Computed values

β-Si₃N₄ in P6₃/m, No. 176 / derived from diffusion Monte Carlo on cohesion (with LDA's fixed nodes) and from the RPA on formation and cohesion (on r2SCAN's orbitals) / shortfall of the RPA's cohesive energy: 0.25 eV per atom
monoclinic Sr₂P₂S₆ in P2₁/c, No. 14 / derived from diffusion Monte Carlo on cohesion (with LDA's fixed nodes) and from the RPA on formation and cohesion (on r2SCAN's orbitals) / shortfall of the RPA's cohesive energy: 0.16 eV per atom